Simulation summary

## KZrAsO5 (C2/c)
r2SCAN+D3(BJ)-ATM results
effective mass of electrons: 0.62 m_e

## SrTl2Po2 (R-3m, No. 166)
r2SCAN+rVV10 results
effective mass of electrons: 0.32 m_e

## FeSb2F12 (P-1)
r2SCAN+U+rVV10 results
effective mass of electrons: 0.75 m_e

## Ca3Ni2Si4O14 (C2/c)
r2SCAN+U results
effective mass of electrons: 14.00 m_e

## KSc(SeO3)2 (P63mc, No. 186)
DFT-r2SCAN results
effective mass of electrons: 1.90 m_e

## InGe3O6H3 (R3m)
DFT-PBEsol results
effective mass of electrons: 1.36 m_e

## Lu3AgO6 (P-1, No. 2)
DFT-r2SCAN results
effective mass of electrons: 1.50 m_e

## rhombohedral double perovskite Ba2BiTaO6
DFT-PBEsol results
remark: doubtful: the cell's symmetry or starting geometry may have kept it from a lower structure
effective mass of electrons: 0.48 m_e